First-principles data

monoclinic As2Se3 (P21/c), germanium on the arsenic site, crystallographic site 4e, x/a = 0.37, y/b = 0.2, z/c = 0.76 | r²SCAN+rVV10 with HSE06 band edges | zero phonon line (electron capture at charge 0): 1.27 eV | relaxation energy (electron capture at charge 0): 0.50 eV | mean phonon energy (electron capture at charge 0): 18 meV | lower bound on the Huang Rhys factor (electron capture at charge 0): 27.0 | classical barrier to nonradiative capture (electron capture at charge 0): 0.31 eV | emission peak if radiative (electron capture at charge 0): 0.78 eV